{"formula": "ScIrAl2", "sg": "Cmcm", "xc": "r2SCAN", "elastic constant (C11) [GPa]": 202, "elastic constant (C12) [GPa]": 84.5, "elastic constant (C13) [GPa]": 114, "elastic constant (C22) [GPa]": 190, "elastic constant (C23) [GPa]": 85.1, "elastic constant (C33) [GPa]": 152}
{"formula": "HfS3(001)/RuSb2(110) junction", "xc": "r²SCAN+rVV10 with HSE06 band edges", "valence offset (film less substrate) [eV]": -0.550, "conduction offset (film less substrate) [eV]": 0.866}
{"formula": "AcAlNpO6", "sg": "P312", "xc": "r²SCAN+U", "magnetisation [T]": 0.089}
{"formula": "Ti3C2Ga", "sg": "P6_3/mmc", "xc": "PET-OMAD-S (machine-learned potential)", "bulk modulus [GPa]": 157}
{"formula": "zirconium dioxide (ZrO2)", "sg": "Pca2_1", "case": "O interstitial", "xc": "r²SCAN with HSE06 band edges", "transition level above valence band (0/-2) [eV]": 2.16, "transition level below conduction band (0/-2) [eV]": 3.33}
{"formula": "CaY2Te4", "sg": "P2/m", "case": "free carriers (electrons)", "xc": "r²SCAN+SOC", "remark": "The undoped crystal's own electrons and holes change the coefficient by 10 μV/K or more up to 10¹⁹ per cm³ at 900 K, and the second set's often at heavier doping and lower temperature too. Those values hang on the gap, and on giving electrons and holes the same relaxation time. r2SCAN usually makes a gap too narrow. HSE06 gives these bands a gap of 0.90 eV", "Seebeck coefficient at 600 K (doping 1e+18 per cm³) [μV/K]": -538, "Seebeck coefficient at 600 K (doping 1e+19 per cm³) [μV/K]": -350, "Seebeck coefficient at 600 K (doping 1e+20 per cm³) [μV/K]": -179, "Seebeck coefficient at 600 K (doping 1e+21 per cm³) [μV/K]": -65}
{"formula": "VCo", "sg": "Pm-3m", "case": "(221) face", "xc": "r2SCAN", "work function [eV]": 4.0}
{"formula": "NaPb2SbBr8", "sg": "P2/m", "xc": "r²SCAN+SOC", "valence spin splitting [meV]": 0.00, "valence spin splitting coefficient α [eV Å]": 0.00, "conduction spin splitting [meV]": 0.00, "conduction spin splitting coefficient α [eV Å]": 0.00}
{"formula": "Mg2Au3Al2", "sg": "C2/m", "xc": "r2SCAN", "bulk modulus [GPa]": 91}
{"formula": "C16H12CoN2O6", "sg": "P2_1/c", "case": "inner-shell 1s electrons of O atoms", "xc": "HSE06", "binding energy from the valence band top [eV]": 529.48}
{"formula": "EuCoO3", "sg": "Pnma", "xc": "HSE06", "sizes of the largest moments within atomic spheres (Eu) [μB]": 5.90}
{"formula": "ZnAlPSe", "sg": "R3m", "case": "Si replacing P", "xc": "the study of a defect (r²SCAN, against HSE06's band edges, with one trapped carrier's self-interaction removed)", "defect's formation energy in mid-gap, under the growth that favours it [eV]": 0.95}